Calculated properties

At the HSE06 + spin-orbit coupling level, the In0.5625Al0.25Ga0.1875As/In0.5Al0.0625Ga0.4375As interface, coherently strained to (001)-oriented InP shows a CBO (In0.5Al0.0625Ga0.4375As − In0.5625Al0.25Ga0.1875As) of -0.151 eV, a VBO (In0.5625Al0.25Ga0.1875As − In0.5Al0.0625Ga0.4375As) of -0.089 eV, a calculated Eg(In0.5625Al0.25Ga0.1875As) of 0.981 eV and a calculated Eg(In0.5Al0.0625Ga0.4375As) of 0.742 eV.

At the Boltzmann equation in r²SCAN level, SSc2Si (R-3m, no. 166) (temperature: 300, grain: 20) shows a mean relative phonon linewidth at room temperature (BTE, r2SCAN) of 0.66 % and an off-diagonal share of the lattice thermal conductivity at room temperature from r2SCAN Boltzmann transport of 0.68 %.

According to r²SCAN+rVV10, amorphous In66Mg29Ge5 oxide (remark: a learned potential made the glass) has a mean Born charge of Ge of 3.33 e, a mean Born charge of In of 3.17 e, a mean Born charge of Mg of 2.06 e and a mean Born charge of O of -2.07 e.

At the DFT-HSE06 level, Ga on Al's site next to Sc on Al's site in wurtzite AlN (P63mc) shows a binding energy Eb for Ga_Al^0 + Sc_Al^0 -> (Ga_Al–Sc_Al)^0 (energy cost of separating the pair) of -0.01 eV.

According to DFT-r2SCAN, AlSnF5 (aluminum tin fluoride) (Immm, no. 71) has a dNN(Al–F) of 1.77 angstrom and a dNN(Sn–F) of 2.31 angstrom.

At the DFT-r2SCAN level, Mg0.6Ga0.4O1.2/GaN (remark: a learned potential made the glass) shows a volumetric mass density of the gate dielectric of 3.887 g/cm3 and an ion-clamped dielectric constant of the insulator of 3.088.

At the DFT-r2SCAN level, ScMgAl (P63/mmc) shows an average volume of scandium atoms by Bader partitioning of 14.2 Å³, an average volume of magnesium atoms by Bader partitioning of 7.2 Å³ and an average volume of aluminum atoms by Bader partitioning of 40.2 Å³.

According to DFT-r2SCAN, Sc8As3Te4S (R-3m) has an average interband dielectric loss factor ε″ over the 800–2500 nm band of 7.8.

According to DFT-HSE06, β-disodium manganese diphosphate has a calculated direct band gap of 4.82 eV.

According to PET-OMat-S (machine-learned potential), FeAl (iron monoaluminide) (Imma, no. 74) (+2% biaxial strain in the (001) plane) (remark: without LO-TO splitting) has a highest Γ-point phonon frequency of 371 1/cm.

According to rMS-RPBEl, Pt3Pd intermetallic (I4/mmm, no. 139) (+3% biaxial strain in the (001) plane) has a DOS within ~0.2 eV of EF of 1.618 states/eV per atom, a mean Fermi velocity ⟨vF⟩ of 3.101 10⁵ m/s and a mean biaxial stress (tension positive) of 4.464 GPa.

According to DFT-r2SCAN, the (211) surface of Lu6Nb2C7 (Fm-3m) has a work function φ of 3.02 eV.

At the r²SCAN with HSE06 band edges level, antisite gallium on the magnesium sublattice (Ga_Mg) in AgMgGaF6 (silver magnesium gallium fluoride) (P-31c, no. 163) (in the growth that favours it most) shows an energy of formation for net charge -1 with the electron chemical potential at the VBM of 6.56 eV.

At the r²SCAN+rVV10 level, C22H30MgN4O12 (P-1, no. 2) shows an energy above the hull (EAH) of 122 meV atom⁻¹, a cohesion energy of 4.82 eV atom⁻¹ and a density ρ of 1.53 g/cm3.

According to DFT-r2SCAN, Br3La4S2 (P-3m1, no. 164) has a r2SCAN Fermi-surface spread of the superconducting gap Δk, including any spin-orbit correction of 53 %, a r2SCAN London penetration depth λL in the clean limit, including any SOC correction of 80 nm, a r2SCAN superconducting coherence length in the clean limit, including any spin-orbit correction of 357 nm, a λ × mean-squared phonon energy from r2SCAN (SOC correction included, if any) of 90 meV² and a logarithmic moment ω_log of the Eliashberg spectral function at the r2SCAN level, after any spin-orbit correction of 9.5 meV.

At the DFT-r2SCAN level, amorphous Se87Ge13 (remark: a learned potential made the glass) shows a static relative permittivity εr of 7.641.

According to DFT-r2SCAN, Ho2O11Te4 (C2/c, no. 15) has an ωLO,max of 817 1/cm.

According to DFT-r2SCAN, the (1 1 2) surface of VMn2B4 (vanadium manganese boride) (Immm, no. 71) has a surface energy per unit area of 2.55 J/m2.

According to DFT (LDA), ordered Mg0.75Hg0.25S (P-43m, no. 215) has a lowest optical-branch frequency at the BZ center (negative for an imaginary mode) of 52.12 1/cm.

According to PET-MAD-S 1.6+D3(BJ) (machine-learned potential), ordered Cs0.5Rb0.5AuS0.5Se0.5 (Amm2, no. 38) has a formation energy of -0.82 eV atom⁻¹.

At the DFT-r2SCAN level, SrPdAuAs2 (strontium palladium gold arsenide) (P4/nmm, no. 129) shows an elastic stiffness C11 of 127 GPa, an elastic stiffness C12 of 62.9 GPa, an elastic stiffness C13 of 72.0 GPa, an elastic stiffness C33 of 139 GPa, an elastic stiffness C44 of 29.3 GPa and an elastic stiffness C66 of 16.4 GPa.

At the r²SCAN+U level, MnGeO3 (manganese metagermanate) (C2/c, no. 15) shows a dNN(Ge–O) of 1.72 angstrom and a dNN(Mn–O) of 2.09 angstrom.

At the r²SCANh, of the electrons alone, at long wavelengths level, Na2Ti3O7 (disodium trititanate) (P21/m, no. 11) shows a refractive index anisotropy (Δn) of 0.237 and an index of refraction of 1.980.

At the r²SCAN+rVV10 level, the hexagonal MoP(10-11)/cubic Pd16S7(110) interface shows a work of separation per unit area of 3.16 J/m2, a minimum atom–atom distance between film and substrate of 2.28 angstrom and a ΔΦ (MoP relative to Pd16S7) of -0.688 eV.

According to r²SCAN + spin-orbit coupling, hole carriers in SrLa2HfO6 (strontium lanthanum hafnium oxide) (R3, no. 146) has a Seebeck coefficient at 600 K and a carrier concentration of 1e+18 cm⁻³ of 817 uV/K, a Seebeck coefficient at 600 K and a carrier concentration of 1e+19 cm⁻³ of 618 uV/K, a Seebeck coefficient at 600 K and a carrier concentration of 1e+20 cm⁻³ of 420 uV/K and a Seebeck coefficient at 600 K and a carrier concentration of 1e+21 cm⁻³ of 223 uV/K.

At the DFT-r2SCAN level, Mg5Zr3 (P4/mmm) shows a (ρλ)_max (worst transport axis) of 39.9 ×10⁻¹⁶ Ω m².

At the revPBE level, L12 FeNi3 shows an aggregate shear modulus of 91.8 GPa, an isotropic Young's modulus of 236 GPa, a Poisson's ratio (polycrystalline average) of 0.284, a c11 of 260 GPa, a c12 of 143 GPa and a c13 of 143 GPa. Experiment gives it a C11 of 246 GPa (298 K) and a C12 of 148 GPa (298 K).

At the DFT-r2SCAN level, Ca3IrO6 (R-3) shows an elastic stiffness C11 of 195 GPa, an elastic stiffness C12 of 76.9 GPa, an elastic stiffness C13 of 87.8 GPa, an elastic stiffness C33 of 150 GPa, an elastic stiffness C44 of 44.3 GPa and an elastic stiffness C14 of 1.3 GPa.

At the DFT-r2SCAN level, SrAuSi2 (strontium gold silicide) (P21/m, no. 11) shows an average volume of strontium atoms by Bader partitioning of 18.1 Å³, an average volume of gold atoms by Bader partitioning of 25.2 Å³ and an average volume of silicon atoms by Bader partitioning of 20.4 Å³.

According to r²SCAN with HSE06 band edges, an interstitial hydrogen atom (H_i) in AgBiS2 (silver bismuth disulfide) (R-3m, no. 166) has a (+/-) charge transition level above the VBM of 0.96 eV and a (+/-) charge transition level below the CBM of 0.15 eV.

At the DFT-r2SCAN level, MgNiIr2 (C2/m) shows a V/N of 13.8 A^3/atom.

At the DFT-r2SCAN level, Ti4Ru5Al intermetallic (P4/mmm, no. 123) shows a Ti 3d partial density of states at the Fermi level per eV per Ti atom of 0.18, a Ru 4d partial density of states at the Fermi level per eV per Ru atom of 0.13 and an Al 3p partial density of states at the Fermi level per eV per Al atom of 0.17.